First-principles data

* ZrAuZn4 (No. 191): GGA-PBEsol unit cell volume 93.73 Å³, number of atoms in the cell 6
* Ti2WO7 (No. 4): r²SCAN+rVV10 unit cell volume (40 atoms) 436.8 Å³, volume per atom 10.92 Å³